Computed values

crystal & space group & case & theory & result \\
\hline
Sr2Pd3O8 & C2/m & at 300 K & r²SCAN & median phonon mean free path for heat conduction 75 nm; thermal-conductivity-weighted median phonon group velocity 2.8 km s⁻¹; τ$_{median}$ of heat-conducting phonons 22 ps \\
C$_{2}$H$_{5}$CuINS & P31c, #159 & - & HSE06 & calculated band-gap energy 2.6 eV \\